[r2SCAN] Li5ReN4 (Pmmn, #59), T = 600 K: phonon thermal conductivity along the a axis = 4.1 W m-1 K-1, κ_L,b = 3.7 W m-1 K-1, lattice thermal conductivity along [001] = 4.0 W m-1 K-1
[r2SCAN] SrBiVO5 (P-1, #2), T = 300 K: lattice thermal conductivity = 2.6 W m-1 K-1, κ_lat without phonon-isotope scattering = 2.6 W m-1 K-1, lattice thermal conductivity of a polycrystal with 100 nm grains = 2.0 W m-1 K-1, lattice heat diffusivity = 1.2 mm²/s, volumetric heat capacity at constant volume = 2.05 MJ/(m³ K), mode-heat-capacity-weighted average anharmonic linewidth as a percentage of frequency = 3.3
[r2SCAN] LiMgAlH6 (P321), at 300 K: lattice thermal conductivity = 11 W m-1 K-1, κ_lat without phonon-isotope scattering = 11 W m-1 K-1, lattice thermal conductivity of a polycrystal with 100 nm grains = 6.3 W m-1 K-1, lattice heat diffusivity = 5.3 mm²/s, volumetric heat capacity at constant volume = 2.03 MJ/(m³ K), mode-heat-capacity-weighted average anharmonic linewidth as a percentage of frequency = 1.4
[r2SCAN] Ga8As7N (F-43m, #216), T = 600 K (remark: metallic, and in good metals electrons carry most of the heat; the lattice part leaves out scattering by electrons, so may be too high): lattice thermal conductivity = 8.2 W m-1 K-1, κ_lat without phonon-isotope scattering = 8.3 W m-1 K-1, lattice thermal conductivity of a polycrystal with 100 nm grains = 4.9 W m-1 K-1, lattice heat diffusivity = 4.3 mm²/s, volumetric heat capacity at constant volume = 1.92 MJ/(m³ K), mode-heat-capacity-weighted average anharmonic linewidth as a percentage of frequency = 2.1
[r2SCAN] Ca3TeO6 (R-3), at 300 K: lattice thermal conductivity = 8.9 W m-1 K-1, κ_lat without phonon-isotope scattering = 9.0 W m-1 K-1, lattice thermal conductivity of a polycrystal with 100 nm grains = 5.2 W m-1 K-1, lattice heat diffusivity = 3.9 mm²/s, volumetric heat capacity at constant volume = 2.27 MJ/(m³ K), mode-heat-capacity-weighted average anharmonic linewidth as a percentage of frequency = 1.4
[r2SCAN] α-OsP4 (P21/c), at 300 K: phonon thermal conductivity along the a axis = 19 W m-1 K-1, κ_L,b = 19 W m-1 K-1, lattice thermal conductivity along [001] = 25 W m-1 K-1
[r2SCAN] Gd3InO6 (Cmc21, #36), T = 600 K: lattice thermal conductivity = 2.3 W m-1 K-1, κ_lat without phonon-isotope scattering = 2.3 W m-1 K-1, lattice thermal conductivity of a polycrystal with 100 nm grains = 1.8 W m-1 K-1, lattice heat diffusivity = 0.83 mm²/s, volumetric heat capacity at constant volume = 2.73 MJ/(m³ K), mode-heat-capacity-weighted average anharmonic linewidth as a percentage of frequency = 4.8
[r2SCAN+rVV10] Eu4OCl6 (P63mc, #186), T = 300 K: lattice thermal conductivity = 0.89 W m-1 K-1, κ_lat without phonon-isotope scattering = 0.90 W m-1 K-1, lattice thermal conductivity of a polycrystal with 100 nm grains = 0.69 W m-1 K-1, lattice heat diffusivity = 0.56 mm²/s, volumetric heat capacity at constant volume = 1.61 MJ/(m³ K), mode-heat-capacity-weighted average anharmonic linewidth as a percentage of frequency = 4.0
[r2SCAN] Nd4O4Se3 (Amm2, #38), T = 300 K: phonon thermal conductivity along the a axis = 5.4 W m-1 K-1, κ_L,b = 6.9 W m-1 K-1, lattice thermal conductivity along [001] = 2.9 W m-1 K-1
[r2SCAN+rVV10] Ca3EuBr8 (R-3m), at 300 K: phonon thermal conductivity along the a axis = 2.0 W m-1 K-1, κ_L,b = 2.0 W m-1 K-1
[r2SCAN] SrMg2N2 (P-3m1, #164), T = 300 K: lattice thermal conductivity = 11 W m-1 K-1, κ_lat without phonon-isotope scattering = 11 W m-1 K-1, lattice thermal conductivity of a polycrystal with 100 nm grains = 6.5 W m-1 K-1, lattice heat diffusivity = 4.6 mm²/s, volumetric heat capacity at constant volume = 2.33 MJ/(m³ K), mode-heat-capacity-weighted average anharmonic linewidth as a percentage of frequency = 1.6
[r2SCAN] MgRuO4 (P2/c, #13), T = 300 K: phonon thermal conductivity along the a axis = 6.5 W m-1 K-1, κ_L,b = 5.6 W m-1 K-1, lattice thermal conductivity along [001] = 13 W m-1 K-1
[r2SCAN] Li4Ba3As4 (Immm, #71), T = 300 K: lattice thermal conductivity = 1.5 W m-1 K-1, κ_lat without phonon-isotope scattering = 1.5 W m-1 K-1, lattice thermal conductivity of a polycrystal with 100 nm grains = 1.2 W m-1 K-1, lattice heat diffusivity = 0.94 mm²/s, volumetric heat capacity at constant volume = 1.59 MJ/(m³ K), mode-heat-capacity-weighted average anharmonic linewidth as a percentage of frequency = 3.0
[r2SCAN+U] LaCrTeO6 (P-31c, #163), T = 600 K: lattice thermal conductivity = 4.0 W m-1 K-1, κ_lat without phonon-isotope scattering = 4.0 W m-1 K-1, lattice thermal conductivity of a polycrystal with 100 nm grains = 3.3 W m-1 K-1, lattice heat diffusivity = 1.4 mm²/s, volumetric heat capacity at constant volume = 2.84 MJ/(m³ K), mode-heat-capacity-weighted average anharmonic linewidth as a percentage of frequency = 2.1
[r2SCAN+U] orthorhombic La327 (Cmcm, #63), T = 300 K: phonon thermal conductivity along the a axis = 1.6 W m-1 K-1, κ_L,b = 2.1 W m-1 K-1, lattice thermal conductivity along [001] = 2.5 W m-1 K-1
[r2SCAN] Ba3Si6O12N2 (P-3, #147), T = 300 K: lattice thermal conductivity = 3.1 W m-1 K-1, κ_lat without phonon-isotope scattering = 3.1 W m-1 K-1, lattice thermal conductivity of a polycrystal with 100 nm grains = 2.4 W m-1 K-1, lattice heat diffusivity = 1.6 mm²/s, volumetric heat capacity at constant volume = 1.97 MJ/(m³ K), mode-heat-capacity-weighted average anharmonic linewidth as a percentage of frequency = 1.7
[r2SCAN] manganese thiogallate (I-4, #82), T = 300 K: phonon thermal conductivity along the a axis = 10 W m-1 K-1, κ_L,b = 10 W m-1 K-1, lattice thermal conductivity along [001] = 15 W m-1 K-1
[r2SCAN] BaAl2O4 (Ama2), at 300 K: lattice thermal conductivity = 1.8 W m-1 K-1, κ_lat without phonon-isotope scattering = 1.8 W m-1 K-1, lattice heat diffusivity = 0.90 mm²/s, volumetric heat capacity at constant volume = 1.98 MJ/(m³ K)
[r2SCAN+rVV10] LaZnAsSe (R-3m), at 300 K: lattice thermal conductivity = 2.5 W m-1 K-1, κ_lat without phonon-isotope scattering = 2.5 W m-1 K-1, lattice thermal conductivity of a polycrystal with 100 nm grains = 1.7 W m-1 K-1, lattice heat diffusivity = 1.7 mm²/s, volumetric heat capacity at constant volume = 1.51 MJ/(m³ K), mode-heat-capacity-weighted average anharmonic linewidth as a percentage of frequency = 2.3
[r2SCAN] α-silver aluminate, T = 600 K: phonon thermal conductivity along the a axis = 20 W m-1 K-1, κ_L,b = 20 W m-1 K-1, lattice thermal conductivity along [001] = 15 W m-1 K-1
[r2SCAN] Ag3Cu3P2S8 (P1, #1), T = 300 K: phonon thermal conductivity along the a axis = 0.61 W m-1 K-1, κ_L,b = 0.55 W m-1 K-1, lattice thermal conductivity along [001] = 0.64 W m-1 K-1
[r2SCAN+U] NiGeO3 (R-3, #148), T = 300 K: phonon thermal conductivity along the a axis = 19 W m-1 K-1, κ_L,b = 19 W m-1 K-1, lattice thermal conductivity along [001] = 17 W m-1 K-1
[r2SCAN] ordered LaIn0.5Ga0.5O3 (P21/c, #14), T = 300 K: phonon thermal conductivity along the a axis = 4.6 W m-1 K-1, κ_L,b = 3.8 W m-1 K-1, lattice thermal conductivity along [001] = 4.5 W m-1 K-1
[r2SCAN] AgTeO4 (P21/c), at 300 K: phonon thermal conductivity along the a axis = 8.4 W m-1 K-1, κ_L,b = 12 W m-1 K-1, lattice thermal conductivity along [001] = 18 W m-1 K-1